Computed values

HfNi9Zn2 (P4/mmm) / r2SCAN + SOC / magnetic anisotropy energy density: 0.11 MJ/m³ / MAE: 0.012 meV per magnetic atom / κ (magnetic hardness): 1.55 / BH_max limit: 11 kJ/m³ / spin magnetisation: 0.24 T
VCuAu (No. 129) / r2SCAN + SOC / magnetic anisotropy energy density: 0.086 MJ/m³ / MAE: 0.023 meV per magnetic atom
VNi4Ir (C2/m) / r2SCAN + SOC / magnetic anisotropy energy density: 2.14 MJ/m³ / MAE: 0.23 meV per magnetic atom / spin magnetisation: 0.14 T
FeTaO4 (C2/m) / r2SCAN + SOC / magnetic anisotropy energy density: 0.27 MJ/m³ / MAE: 0.13 meV per magnetic atom
TiCrP (No. 189) / r2SCAN + SOC / magnetic anisotropy energy density: 0.091 MJ/m³ / MAE: 0.022 meV per magnetic atom / spin magnetisation: 0.08 T
NbCrIr$_{2}$ (No. 123) / r2SCAN + SOC / magnetic anisotropy energy density: 9.84 MJ/m³ / MAE: 3.6 meV per magnetic atom
Zr6CrRu5 (Immm) / r2SCAN + SOC / magnetic anisotropy energy density: 0.097 MJ/m³ / MAE: 0.13 meV per magnetic atom / spin magnetisation: 0.11 T
Heusler Ir$_{2}$MnAl / r2SCAN + SOC / magnetic anisotropy energy density: 4.92 MJ/m³ / MAE: 1.7 meV per magnetic atom
VNi7As2 (I4/mmm) / r2SCAN + SOC / magnetic anisotropy energy density: 0.13 MJ/m³ / MAE: 0.096 meV per magnetic atom
Ba$_{2}$MnF$_{6}$ (No. 139) / r2SCAN + SOC / magnetic anisotropy energy density: 0.052 MJ/m³ / MAE: 0.046 meV per magnetic atom
HfNbMn$_{4}$ (No. 216) / r2SCAN + SOC / magnetic anisotropy energy density: 0.87 MJ/m³ / MAE: 0.13 meV per magnetic atom
HfCoNiZn (F-43m) / r2SCAN + SOC / magnetic anisotropy energy density: 0.71 MJ/m³ / MAE: 0.24 meV per magnetic atom
Sn2VF6 (C2/m) / r2SCAN + SOC / magnetic anisotropy energy density: 0.042 MJ/m³ / MAE: 0.034 meV per magnetic atom
Sc2Fe5AlB2 (P4/mbm) / r2SCAN + SOC / magnetic anisotropy energy density: 1.38 MJ/m³ / MAE: 0.21 meV per magnetic atom / anisotropy field: 4.6 T / κ (magnetic hardness): 1.76 / BH_max limit: 111 kJ/m³ / spin magnetisation: 0.75 T
VCoNiGa (No. 119) / r2SCAN + SOC / magnetic anisotropy energy density: -0.18 MJ/m³ / MAE: -0.017 meV per magnetic atom / spin magnetisation: 0.72 T
BaFeN$_{3}$ (No. 63) / r2SCAN + SOC / magnetic anisotropy energy density: 0.37 MJ/m³ / MAE: 0.17 meV per magnetic atom
VFe$_{6}$Rh (No. 123) / r2SCAN + SOC / magnetic anisotropy energy density: 0.11 MJ/m³ / MAE: 0.0095 meV per magnetic atom / anisotropy field: 0.16 T / κ (magnetic hardness): 0.21 / BH_max limit: 197 kJ/m³ / spin magnetisation: 1.75 T
MoFe$_{2}$Ni (No. 119) / r2SCAN + SOC / magnetic anisotropy energy density: -0.35 MJ/m³ / MAE: -0.054 meV per magnetic atom / spin magnetisation: 0.88 T
ZrCoIrGa (No. 216) / r2SCAN + SOC / magnetic anisotropy energy density: -2.58 MJ/m³ / MAE: -0.97 meV per magnetic atom
Na$_{6}$TlF$_{12}$ (No. 148) / r2SCAN + SOC / magnetic anisotropy energy density: -0.0029 MJ/m³ / MAE: -0.0008 meV per magnetic atom / spin magnetisation: 0.13 T
MnCoAs$_{2}$ (No. 164) / r2SCAN + SOC / magnetic anisotropy energy density: -0.94 MJ/m³ / MAE: -0.18 meV per magnetic atom / spin magnetisation: 0.81 T
MnTaTe4 (P-3m1) / r2SCAN + SOC / magnetic anisotropy energy density: -0.40 MJ/m³ / MAE: -0.41 meV per magnetic atom / spin magnetisation: 0.24 T
Mn$_{2}$PdPt$_{5}$ (No. 55) / r2SCAN + SOC / magnetic anisotropy energy density: 0.77 MJ/m³ / MAE: 0.29 meV per magnetic atom / anisotropy field: 2.1 T / κ (magnetic hardness): 1.08 / BH_max limit: 165 kJ/m³ / spin magnetisation: 0.91 T
Ta$_{2}$WFe (No. 225) / r2SCAN + SOC / magnetic anisotropy energy density: -2.82 MJ/m³ / MAE: -1.1 meV per magnetic atom